At the PET-OMat-S (machine-learned potential) level, MgGdPtGe2 (I-4m2) shows an E_form of -0.75 eV per atom. At the r2SCAN+U level, Mn2CrV3(PO4)6 (P1) shows an E_form of -2.49 eV per atom. At the DFT-LDA level, Rb2TlGaSe6 (Cm) shows an E_form of -0.50 eV per atom. According to r2SCAN+U, CuCoInO4 (Amm2) has an E_form of -1.30 eV per atom. According to r2SCAN+U+rVV10, Na2CuHgCl6 (P1) has an E_form of -1.25 eV per atom. According to r2SCAN+rVV10, TaPd2Se4 (Pmc2_1) has an E_form of -0.61 eV per atom. According to r2SCAN meta-GGA, CaCo3As8O16 (P2/m) has an E_form of -1.39 eV per atom. At the DFT (PBEsol) level, Ni3B (R-3c) shows an E_form of -0.11 eV per atom. When Ni3B (orthorhombic, Pnma) is measured, the formation enthalpy is -88.9 kJ/mol, or -0.23 eV/atom (298 K).